{"formula": "orthorhombic hafnium palladium silicide HfPdSi", "sg": "Pnma, #62", "case": "hole transport", "xc": "HSE06+SOC", "Seebeck coefficient at 900 K and a carrier concentration of 1e+18 cm⁻³ [uV/K]": -7, "Seebeck coefficient at 900 K and a carrier concentration of 1e+19 cm⁻³ [uV/K]": -5, "Seebeck coefficient at 900 K and a carrier concentration of 1e+20 cm⁻³ [uV/K]": 9, "Seebeck coefficient at 900 K and a carrier concentration of 1e+21 cm⁻³ [uV/K]": 66}
{"formula": "schafarzikite-type ZnSb2O4", "case": "conduction-band electrons", "xc": "r2SCAN+SOC", "Seebeck coefficient at 900 K and a carrier concentration of 1e+18 cm⁻³ [uV/K]": -750, "Seebeck coefficient at 900 K and a carrier concentration of 1e+19 cm⁻³ [uV/K]": -551, "Seebeck coefficient at 900 K and a carrier concentration of 1e+20 cm⁻³ [uV/K]": -354, "Seebeck coefficient at 900 K and a carrier concentration of 1e+21 cm⁻³ [uV/K]": -160}
{"formula": "SrPo", "sg": "Fm-3m", "case": "electrons", "xc": "HSE06+SOC", "Seebeck coefficient at 900 K and a carrier concentration of 1e+18 cm⁻³ [uV/K]": -618, "Seebeck coefficient at 900 K and a carrier concentration of 1e+19 cm⁻³ [uV/K]": -420, "Seebeck coefficient at 900 K and a carrier concentration of 1e+20 cm⁻³ [uV/K]": -229, "Seebeck coefficient at 900 K and a carrier concentration of 1e+21 cm⁻³ [uV/K]": -80}
{"formula": "tetragonal lanthanum yttrium nitride La4YN5", "sg": "I4, #79", "case": "hole transport", "xc": "r2SCAN+SOC", "remark": "The undoped crystal's own electrons and holes change the coefficient by 10 μV/K or more up to 10¹⁹ per cm³ at 600 K and up to 10²⁰ at 900 K, and the second set's often at heavier doping and lower temperature too. Those values, of which some even have their sign reversed, hang on the gap, and on giving electrons and holes the same relaxation time. r2SCAN usually makes a gap too narrow. HSE06 gives these bands a gap of 0.92 eV", "Seebeck coefficient at 900 K and a carrier concentration of 1e+18 cm⁻³ [uV/K]": -121, "Seebeck coefficient at 900 K and a carrier concentration of 1e+19 cm⁻³ [uV/K]": 79, "Seebeck coefficient at 900 K and a carrier concentration of 1e+20 cm⁻³ [uV/K]": 357, "Seebeck coefficient at 900 K and a carrier concentration of 1e+21 cm⁻³ [uV/K]": 188}
{"formula": "monoclinic barium scandium tantalum sulfide Ba2ScTaS6", "sg": "P2_1/c, #14", "case": "conduction-band electrons", "xc": "HSE06+SOC", "Seebeck coefficient at 900 K and a carrier concentration of 1e+18 cm⁻³ [uV/K]": -694, "Seebeck coefficient at 900 K and a carrier concentration of 1e+19 cm⁻³ [uV/K]": -496, "Seebeck coefficient at 900 K and a carrier concentration of 1e+20 cm⁻³ [uV/K]": -299, "Seebeck coefficient at 900 K and a carrier concentration of 1e+21 cm⁻³ [uV/K]": -111}
{"formula": "tetragonal PrTeCl", "sg": "P4/nmm, #129", "case": "conduction-band electrons", "xc": "r2SCAN+SOC", "remark": "The undoped crystal's own electrons and holes change the coefficient by 10 μV/K or more up to 10¹⁸ per cm³ at 600 K and up to 10¹⁹ at 900 K, and the second set's often at heavier doping and lower temperature too. Those values hang on the gap, and on giving electrons and holes the same relaxation time. r2SCAN usually makes a gap too narrow. In the DFT code and without spin-orbit coupling, HSE06 gives these bands a gap of 1.01 eV", "Seebeck coefficient at 900 K and a carrier concentration of 1e+18 cm⁻³ [uV/K]": -114, "Seebeck coefficient at 900 K and a carrier concentration of 1e+19 cm⁻³ [uV/K]": -281, "Seebeck coefficient at 900 K and a carrier concentration of 1e+20 cm⁻³ [uV/K]": -147}
{"formula": "orthorhombic sodium magnesium ruthenium hydride Na2Mg2RuH8", "sg": "Pbam, #55", "case": "conduction-band electrons", "xc": "r2SCAN+SOC", "Seebeck coefficient at 900 K and a carrier concentration of 1e+18 cm⁻³ [uV/K]": -688, "Seebeck coefficient at 900 K and a carrier concentration of 1e+19 cm⁻³ [uV/K]": -490, "Seebeck coefficient at 900 K and a carrier concentration of 1e+20 cm⁻³ [uV/K]": -293, "Seebeck coefficient at 900 K and a carrier concentration of 1e+21 cm⁻³ [uV/K]": -113}
{"formula": "rhombohedral cadmium platinum fluoride CdPtF6", "sg": "R-3, #148", "case": "hole transport", "xc": "HSE06+SOC", "remark": "The holes are so heavy that they may hop rather than move in bands, which the calculation assumes", "Seebeck coefficient at 900 K and a carrier concentration of 1e+18 cm⁻³ [uV/K]": 845, "Seebeck coefficient at 900 K and a carrier concentration of 1e+19 cm⁻³ [uV/K]": 647, "Seebeck coefficient at 900 K and a carrier concentration of 1e+20 cm⁻³ [uV/K]": 448, "Seebeck coefficient at 900 K and a carrier concentration of 1e+21 cm⁻³ [uV/K]": 246}
{"formula": "tetragonal ScCuOSe", "sg": "P4/nmm, #129", "case": "hole transport", "xc": "r2SCAN+SOC", "Seebeck coefficient at 900 K and a carrier concentration of 1e+18 cm⁻³ [uV/K]": 752, "Seebeck coefficient at 900 K and a carrier concentration of 1e+19 cm⁻³ [uV/K]": 562, "Seebeck coefficient at 900 K and a carrier concentration of 1e+20 cm⁻³ [uV/K]": 365, "Seebeck coefficient at 900 K and a carrier concentration of 1e+21 cm⁻³ [uV/K]": 174}
{"formula": "monoclinic C6H8Cl2N2O2Zn", "sg": "Pc, #7", "case": "hole transport", "xc": "r2SCAN+SOC", "remark": "The holes are so heavy that they may hop rather than move in bands, which the calculation assumes", "Seebeck coefficient at 900 K and a carrier concentration of 1e+18 cm⁻³ [uV/K]": 780, "Seebeck coefficient at 900 K and a carrier concentration of 1e+19 cm⁻³ [uV/K]": 582, "Seebeck coefficient at 900 K and a carrier concentration of 1e+20 cm⁻³ [uV/K]": 382, "Seebeck coefficient at 900 K and a carrier concentration of 1e+21 cm⁻³ [uV/K]": 176}
{"formula": "cubic zirconium rhodium boride ZrRh3B", "sg": "Pm-3m, #221", "case": "hole transport", "xc": "HSE06+SOC", "Seebeck coefficient at 900 K and a carrier concentration of 1e+18 cm⁻³ [uV/K]": 0, "Seebeck coefficient at 900 K and a carrier concentration of 1e+19 cm⁻³ [uV/K]": 4, "Seebeck coefficient at 900 K and a carrier concentration of 1e+20 cm⁻³ [uV/K]": 41, "Seebeck coefficient at 900 K and a carrier concentration of 1e+21 cm⁻³ [uV/K]": 117}
{"formula": "NaInCr2O8·2H2O", "sg": "C2/m", "case": "holes", "xc": "HSE06+SOC", "Seebeck coefficient at 900 K and a carrier concentration of 1e+18 cm⁻³ [uV/K]": 837, "Seebeck coefficient at 900 K and a carrier concentration of 1e+19 cm⁻³ [uV/K]": 639, "Seebeck coefficient at 900 K and a carrier concentration of 1e+20 cm⁻³ [uV/K]": 441, "Seebeck coefficient at 900 K and a carrier concentration of 1e+21 cm⁻³ [uV/K]": 246}
{"formula": "zinc blende AlAs", "sg": "F-43m, #216", "case": "conduction-band electrons", "xc": "HSE06+SOC", "Seebeck coefficient at 900 K and a carrier concentration of 1e+18 cm⁻³ [uV/K]": -604, "Seebeck coefficient at 900 K and a carrier concentration of 1e+19 cm⁻³ [uV/K]": -406, "Seebeck coefficient at 900 K and a carrier concentration of 1e+20 cm⁻³ [uV/K]": -217, "Seebeck coefficient at 900 K and a carrier concentration of 1e+21 cm⁻³ [uV/K]": -83}
{"formula": "orthorhombic sodium copper niobium sulfide NaCu2NbS4", "sg": "Ama2, #40", "case": "conduction-band electrons", "xc": "r2SCAN+SOC", "Seebeck coefficient at 900 K and a carrier concentration of 1e+18 cm⁻³ [uV/K]": -758, "Seebeck coefficient at 900 K and a carrier concentration of 1e+19 cm⁻³ [uV/K]": -559, "Seebeck coefficient at 900 K and a carrier concentration of 1e+20 cm⁻³ [uV/K]": -361, "Seebeck coefficient at 900 K and a carrier concentration of 1e+21 cm⁻³ [uV/K]": -166}
{"formula": "half-Heusler ErNiSb", "sg": "F-43m", "case": "holes", "xc": "r2SCAN+SOC", "remark": "The undoped crystal's own electrons and holes change the coefficient by 10 μV/K or more up to 10¹⁹ per cm³ at 600 K and up to 10²⁰ at 900 K, and the second set's often at heavier doping and lower temperature too. Those values hang on the gap, and on giving electrons and holes the same relaxation time. In the DFT code and without spin-orbit coupling, HSE06 gives these bands a gap of 0.42 eV", "Seebeck coefficient at 900 K and a carrier concentration of 1e+18 cm⁻³ [uV/K]": 37, "Seebeck coefficient at 900 K and a carrier concentration of 1e+19 cm⁻³ [uV/K]": 102, "Seebeck coefficient at 900 K and a carrier concentration of 1e+20 cm⁻³ [uV/K]": 222, "Seebeck coefficient at 900 K and a carrier concentration of 1e+21 cm⁻³ [uV/K]": 93}
{"formula": "hexagonal WO3", "sg": "P6_3/mcm, #193", "case": "hole transport", "xc": "r2SCAN+SOC", "Seebeck coefficient at 900 K and a carrier concentration of 1e+18 cm⁻³ [uV/K]": 807, "Seebeck coefficient at 900 K and a carrier concentration of 1e+19 cm⁻³ [uV/K]": 613, "Seebeck coefficient at 900 K and a carrier concentration of 1e+20 cm⁻³ [uV/K]": 414, "Seebeck coefficient at 900 K and a carrier concentration of 1e+21 cm⁻³ [uV/K]": 214}
{"formula": "orthorhombic silver indium hafnium sulfide AgInHfS4", "sg": "Imma, #74", "case": "conduction-band electrons", "xc": "HSE06+SOC", "Seebeck coefficient at 900 K and a carrier concentration of 1e+18 cm⁻³ [uV/K]": -530, "Seebeck coefficient at 900 K and a carrier concentration of 1e+19 cm⁻³ [uV/K]": -335, "Seebeck coefficient at 900 K and a carrier concentration of 1e+20 cm⁻³ [uV/K]": -166, "Seebeck coefficient at 900 K and a carrier concentration of 1e+21 cm⁻³ [uV/K]": -93}
{"formula": "rhombohedral K3B6O10Cl", "sg": "R3m, #160", "case": "hole transport", "xc": "r2SCAN+SOC", "remark": "The holes are so heavy that they may hop rather than move in bands, which the calculation assumes", "Seebeck coefficient at 900 K and a carrier concentration of 1e+18 cm⁻³ [uV/K]": 891, "Seebeck coefficient at 900 K and a carrier concentration of 1e+19 cm⁻³ [uV/K]": 692, "Seebeck coefficient at 900 K and a carrier concentration of 1e+20 cm⁻³ [uV/K]": 494, "Seebeck coefficient at 900 K and a carrier concentration of 1e+21 cm⁻³ [uV/K]": 296}
{"formula": "monoclinic Ag2BaGeSeS3", "sg": "Cm, #8", "case": "conduction-band electrons", "xc": "HSE06+SOC", "Seebeck coefficient at 900 K and a carrier concentration of 1e+18 cm⁻³ [uV/K]": -450, "Seebeck coefficient at 900 K and a carrier concentration of 1e+19 cm⁻³ [uV/K]": -258, "Seebeck coefficient at 900 K and a carrier concentration of 1e+20 cm⁻³ [uV/K]": -107}
{"formula": "monoclinic AlSO5H", "sg": "C2/c, #15", "case": "conduction-band electrons", "xc": "r2SCAN+SOC", "Seebeck coefficient at 900 K and a carrier concentration of 1e+18 cm⁻³ [uV/K]": -546, "Seebeck coefficient at 900 K and a carrier concentration of 1e+19 cm⁻³ [uV/K]": -349, "Seebeck coefficient at 900 K and a carrier concentration of 1e+20 cm⁻³ [uV/K]": -165}
{"formula": "rhombohedral Sn3As2Te2S4", "sg": "R-3m, #166", "case": "conduction-band electrons", "xc": "r2SCAN+SOC", "remark": "The undoped crystal's own electrons and holes change the coefficient by 10 μV/K or more up to 10¹⁸ per cm³ at 300 K, up to 10¹⁹ at 600 K and up to 10²⁰ at 900 K, and the second set's often at heavier doping and lower temperature too. Those values, of which some even have their sign reversed, hang on the gap, and on giving electrons and holes the same relaxation time. r2SCAN usually makes a gap too narrow. HSE06 gives these bands a gap of 0.18 eV", "Seebeck coefficient at 900 K and a carrier concentration of 1e+18 cm⁻³ [uV/K]": 57, "Seebeck coefficient at 900 K and a carrier concentration of 1e+19 cm⁻³ [uV/K]": 32, "Seebeck coefficient at 900 K and a carrier concentration of 1e+20 cm⁻³ [uV/K]": -135, "Seebeck coefficient at 900 K and a carrier concentration of 1e+21 cm⁻³ [uV/K]": -102}
{"formula": "beta-SnS", "sg": "Cmcm", "case": "electrons", "xc": "HSE06+SOC", "Seebeck coefficient at 900 K and a carrier concentration of 1e+18 cm⁻³ [uV/K]": -167, "Seebeck coefficient at 900 K and a carrier concentration of 1e+19 cm⁻³ [uV/K]": -310, "Seebeck coefficient at 900 K and a carrier concentration of 1e+20 cm⁻³ [uV/K]": -156}
{"formula": "M-fergusonite NbTmO4", "case": "hole transport", "xc": "hybrid DFT (HSE06)", "Seebeck coefficient at 900 K and a carrier concentration of 1e+18 cm⁻³ [uV/K]": 806, "Seebeck coefficient at 900 K and a carrier concentration of 1e+19 cm⁻³ [uV/K]": 608, "Seebeck coefficient at 900 K and a carrier concentration of 1e+20 cm⁻³ [uV/K]": 411, "Seebeck coefficient at 900 K and a carrier concentration of 1e+21 cm⁻³ [uV/K]": 224}
{"formula": "tetragonal gallium tantalum oxide GaTaO4", "sg": "I4_1md, #109", "case": "conduction-band electrons", "xc": "r2SCAN+SOC", "Seebeck coefficient at 900 K and a carrier concentration of 1e+18 cm⁻³ [uV/K]": -648, "Seebeck coefficient at 900 K and a carrier concentration of 1e+19 cm⁻³ [uV/K]": -450, "Seebeck coefficient at 900 K and a carrier concentration of 1e+20 cm⁻³ [uV/K]": -257, "Seebeck coefficient at 900 K and a carrier concentration of 1e+21 cm⁻³ [uV/K]": -95}